[r2SCAN+U] YTi2O5 (Pmn21): ΔE_f = -3.44 eV atom⁻¹
[r2SCAN+U] ZnCoTeO6 (P-31c), at 600 K: median free path ℓ of the phonons that carry heat = 12 nm, median heat-carrier speed = 3.2 km s⁻¹, median relaxation time of heat-carrying phonons = 3.1 ps
[r2SCAN] MnNiRuGe (#216): 450 nm reflectance = 48 %, 550 nm reflectance = 50 %, 633 nm reflectance = 50 %, 650 nm reflectance = 50 %
[r2SCAN] (010) Zr3AlN surface (#63), terminated by a half-occupied layer of Al, with 2 Zr beneath: perpendicular relaxation of the outermost aluminum atoms away from the slab's central plane = 0.00 angstrom
[HSE06] Na2LiRhH6 (#164): theoretical widest gap in the density of states around E_F = 3.977 eV, theoretical gap between the highest occupied and lowest unoccupied levels = 3.977 eV
[r2SCAN+rVV10] Hf(10-11) [P6_3/mmc]/SnO2(101) [P4_2/mnm] interface: shortest interfacial contact distance = 1.99 angstrom, interface dipole Δ = -1.34 eV
[r2SCAN] CuInPb2 (I4/mcm): net spin moment = 0.00 Bohr magnetons per atom
[HSE06] ordered Sn0.25Si0.375Ge0.375 (#8): bulk elastic modulus = 72 GPa
[r2SCAN+rVV10] 2H-GdI2: convex hull distance ΔE_hull = 0.0 meV atom⁻¹, cohesive energy of the solid = 3.93 eV atom⁻¹, density = 6.24 g/cm³, formation energy with SOC = -1.516 eV atom⁻¹
[r2SCAN] Mo6Ga31 (#2): Bader partial charge averaged over Mo sites = 0.08 e, Bader partial charge averaged over Ga sites = -0.01 e
[r2SCAN+rVV10] Cs3Cd2NbS6 (#15): ΔE_f = -1.18 eV atom⁻¹
[HSE06] Ag2ZnSnTeS3 (#8): theoretical band gap = 0.90 eV